crystal & space group & method & remark & result \\
\hline
Pd₂P₂O₇ (palladium pyrophosphate) & C2/c, No. 15 & r2SCAN with spin–orbit coupling & The undoped crystal's own electrons and holes change the coefficient by 10 μV/K or more up to 10¹⁹ per cm³ at 900 K, and the second set's often at heavier doping and lower temperature too. Those values, of which some even have their sign reversed, hang on the gap, and on giving electrons and holes the same relaxation time. r2SCAN usually makes a gap too narrow. HSE06 gives these bands a gap of 2.85 eV; The holes are so heavy that they may hop rather than move in bands, which the calculation assumes & undoped Seebeck coefficient with scattering by density of states (600 K) -950 μV/K; undoped Seebeck coefficient with scattering by density of states (900 K) -648 μV/K \\
LaY2In3Te6 & C2/m & r2SCAN with spin–orbit coupling & The undoped crystal's own electrons and holes change the coefficient by 10 μV/K or more up to 10¹⁸ per cm³ at 300 K, up to 10¹⁹ at 600 K and up to 10¹⁹ at 900 K, and the second set's often at heavier doping and lower temperature too. Those values hang on the gap, and on giving electrons and holes the same relaxation time. r2SCAN usually makes a gap too narrow. HSE06 gives these bands a gap of 0.28 eV & undoped Seebeck coefficient with scattering by density of states (300 K) 289 μV/K; undoped Seebeck coefficient with scattering by density of states (600 K) 162 μV/K; undoped Seebeck coefficient with scattering by density of states (900 K) 123 μV/K \\
USb₂O₆ & C2/m, No. 12 & r2SCAN with spin–orbit coupling & The undoped crystal's own electrons and holes change the coefficient by 10 μV/K or more up to 10¹⁸ per cm³ at 900 K, and the second set's often at heavier doping and lower temperature too. Those values hang on the gap, and on giving electrons and holes the same relaxation time. r2SCAN usually makes a gap too narrow. HSE06 gives these bands a gap of 2.43 eV & undoped Seebeck coefficient with scattering by density of states (900 K) 658 μV/K \\
CdGaPS & R3m & r2SCAN with spin–orbit coupling & - & undoped Seebeck coefficient with scattering by density of states (900 K) -916 μV/K \\
KBiSe2 & R-3m & r2SCAN with spin–orbit coupling & The undoped crystal's own electrons and holes change the coefficient by 10 μV/K or more up to 10¹⁹ per cm³ at 900 K, and the second set's often at heavier doping and lower temperature too. Those values, of which some even have their sign reversed, hang on the gap, and on giving electrons and holes the same relaxation time. r2SCAN usually makes a gap too narrow. HSE06 gives these bands a gap of 1.17 eV & undoped Seebeck coefficient with scattering by density of states (600 K) -736 μV/K; undoped Seebeck coefficient with scattering by density of states (900 K) -477 μV/K \\
Cu2BeSiSe4 & I-42m & r2SCAN with spin–orbit coupling & The undoped crystal's own electrons and holes change the coefficient by 10 μV/K or more up to 10¹⁸ per cm³ at 900 K, and the second set's often at heavier doping and lower temperature too. Those values hang on the gap, and on giving electrons and holes the same relaxation time. r2SCAN usually makes a gap too narrow. HSE06 gives these bands a gap of 1.63 eV & undoped Seebeck coefficient with scattering by density of states (600 K) -488 μV/K; undoped Seebeck coefficient with scattering by density of states (900 K) -386 μV/K \\
CdMgTeSe & R3m, No. 160 & r2SCAN with spin–orbit coupling & - & undoped Seebeck coefficient with scattering by density of states (900 K) -709 μV/K \\
MoWSe₄ & P6̄m2, No. 187 & HSE06 with spin–orbit coupling & - & undoped Seebeck coefficient with scattering by density of states (600 K) 440 μV/K; undoped Seebeck coefficient with scattering by density of states (900 K) 350 μV/K \\
Cd₂OSe & I4̄2d, No. 122 & r2SCAN with spin–orbit coupling & The undoped crystal's own electrons and holes change the coefficient by 10 μV/K or more up to 10¹⁸ per cm³ at 300 K, up to 10¹⁹ at 600 K and up to 10²⁰ at 900 K, and the second set's often at heavier doping and lower temperature too. Those values, of which some even have their sign reversed, hang on the gap, and on giving electrons and holes the same relaxation time. r2SCAN usually makes a gap too narrow. HSE06 gives these bands a gap of 0.81 eV & undoped Seebeck coefficient with scattering by density of states (300 K) -392 μV/K; undoped Seebeck coefficient with scattering by density of states (600 K) -168 μV/K; undoped Seebeck coefficient with scattering by density of states (900 K) -106 μV/K \\
2-MnP4 & P-1 & r2SCAN with spin–orbit coupling & The undoped crystal's own electrons and holes change the coefficient by 10 μV/K or more up to 10¹⁸ per cm³ at 600 K and up to 10²⁰ at 900 K, and the second set's often at heavier doping and lower temperature too. Those values, of which some even have their sign reversed, hang on the gap, and on giving electrons and holes the same relaxation time. r2SCAN usually makes a gap too narrow. HSE06 gives these bands a gap of 1.52 eV & undoped Seebeck coefficient with scattering by density of states (300 K) -203 μV/K; undoped Seebeck coefficient with scattering by density of states (600 K) -88 μV/K; undoped Seebeck coefficient with scattering by density of states (900 K) -27 μV/K \\
Bi₂SeS₂ & Immm, No. 71 & HSE06 with spin–orbit coupling & - & undoped Seebeck coefficient with scattering by density of states (300 K) -29 μV/K; undoped Seebeck coefficient with scattering by density of states (600 K) -91 μV/K; undoped Seebeck coefficient with scattering by density of states (900 K) -120 μV/K \\
GaSr₂GeN & P2₁/m, No. 11 & r2SCAN with spin–orbit coupling & The undoped crystal's own electrons and holes change the coefficient by 10 μV/K or more up to 10¹⁸ per cm³ at 300 K, up to 10¹⁹ at 600 K and up to 10²⁰ at 900 K, and the second set's often at heavier doping and lower temperature too. Those values hang on the gap, and on giving electrons and holes the same relaxation time. r2SCAN usually makes a gap too narrow. HSE06 gives these bands a gap of 0.50 eV & undoped Seebeck coefficient with scattering by density of states (300 K) 360 μV/K; undoped Seebeck coefficient with scattering by density of states (600 K) 207 μV/K; undoped Seebeck coefficient with scattering by density of states (900 K) 162 μV/K \\
CdAg₂SiSe₃S & Cm, No. 8 & HSE06 with spin–orbit coupling & - & undoped Seebeck coefficient with scattering by density of states (900 K) -839 μV/K \\
In₅AgSe₈ & P4̄2m, No. 111 & HSE06 with spin–orbit coupling & - & undoped Seebeck coefficient with scattering by density of states (900 K) -598 μV/K \\
2H-NbLiS₂ & P6₃/mmc, No. 194 & HSE06 with spin–orbit coupling & - & undoped Seebeck coefficient with scattering by density of states (600 K) 776 μV/K; undoped Seebeck coefficient with scattering by density of states (900 K) 543 μV/K \\
Cu2In2Te3S & C2 & HSE06 with spin–orbit coupling & - & undoped Seebeck coefficient with scattering by density of states (600 K) -720 μV/K; undoped Seebeck coefficient with scattering by density of states (900 K) -480 μV/K \\
AuO & C2/c, No. 15 & r2SCAN with spin–orbit coupling & The undoped crystal's own electrons and holes change the coefficient by 10 μV/K or more up to 10²⁰ per cm³ at 300 K, up to 10²¹ at 600 K and up to 10²¹ at 900 K, and the second set's often at heavier doping and lower temperature too. Those values, of which some even have their sign reversed, hang on the overlap, and on giving electrons and holes the same relaxation time. r2SCAN can close a real gap. HSE06 gives these bands a gap of 0.08 eV & undoped Seebeck coefficient with scattering by density of states (300 K) 22 μV/K; undoped Seebeck coefficient with scattering by density of states (600 K) 12 μV/K; undoped Seebeck coefficient with scattering by density of states (900 K) 18 μV/K \\
Ag₂SrSiSe₂S₂ & C2, No. 5 & r2SCAN with spin–orbit coupling & The undoped crystal's own electrons and holes change the coefficient by 10 μV/K or more up to 10¹⁸ per cm³ at 900 K, and the second set's often at heavier doping and lower temperature too. Those values hang on the gap, and on giving electrons and holes the same relaxation time. r2SCAN usually makes a gap too narrow. HSE06 gives these bands a gap of 1.35 eV & undoped Seebeck coefficient with scattering by density of states (600 K) -402 μV/K; undoped Seebeck coefficient with scattering by density of states (900 K) -267 μV/K \\
Cd₂OS & I4̄2d, No. 122 & r2SCAN with spin–orbit coupling & The undoped crystal's own electrons and holes change the coefficient by 10 μV/K or more up to 10¹⁸ per cm³ at 600 K and up to 10¹⁹ at 900 K, and the second set's often at heavier doping and lower temperature too. Those values, of which some even have their sign reversed, hang on the gap, and on giving electrons and holes the same relaxation time. r2SCAN usually makes a gap too narrow. HSE06 gives these bands a gap of 1.33 eV & undoped Seebeck coefficient with scattering by density of states (600 K) -515 μV/K; undoped Seebeck coefficient with scattering by density of states (900 K) -323 μV/K \\
Ba3ZnON2 & P4/mmm & r2SCAN with spin–orbit coupling & The undoped crystal's own electrons and holes change the coefficient by 10 μV/K or more up to 10¹⁸ per cm³ at 600 K and up to 10¹⁹ at 900 K, and the second set's often at heavier doping and lower temperature too. Those values, of which some even have their sign reversed, hang on the gap, and on giving electrons and holes the same relaxation time. r2SCAN usually makes a gap too narrow. HSE06 gives these bands a gap of 1.21 eV & undoped Seebeck coefficient with scattering by density of states (300 K) -408 μV/K; undoped Seebeck coefficient with scattering by density of states (600 K) -386 μV/K; undoped Seebeck coefficient with scattering by density of states (900 K) -323 μV/K \\
defect chalcopyrite mercury gallium selenide & I4̄, No. 82 & r2SCAN with spin–orbit coupling & - & undoped Seebeck coefficient with scattering by density of states (900 K) -741 μV/K \\
CuY₂RbS₄ & Cmcm, No. 63 & r2SCAN with spin–orbit coupling & The undoped crystal's own electrons and holes change the coefficient by 10 μV/K or more up to 10¹⁸ per cm³ at 900 K, and the second set's often at heavier doping and lower temperature too. Those values hang on the gap, and on giving electrons and holes the same relaxation time. r2SCAN usually makes a gap too narrow & undoped Seebeck coefficient with scattering by density of states (600 K) -869 μV/K; undoped Seebeck coefficient with scattering by density of states (900 K) -649 μV/K \\
GaRhRuTi & F4̄3m, No. 216 & r2SCAN with spin–orbit coupling & The undoped crystal's own electrons and holes change the coefficient by 10 μV/K or more up to 10²⁰ per cm³ at 300 K, up to 10²⁰ at 600 K and up to 10²⁰ at 900 K, and the second set's often at heavier doping and lower temperature too. Those values, of which some even have their sign reversed, hang on the overlap, and on giving electrons and holes the same relaxation time. HSE06 gives these bands a gap of 0.09 eV & undoped Seebeck coefficient with scattering by density of states (300 K) 82 μV/K; undoped Seebeck coefficient with scattering by density of states (600 K) 71 μV/K; undoped Seebeck coefficient with scattering by density of states (900 K) 66 μV/K \\
CuYCaTe₂Se & Cmcm, No. 63 & HSE06 with spin–orbit coupling & - & undoped Seebeck coefficient with scattering by density of states (600 K) 223 μV/K \\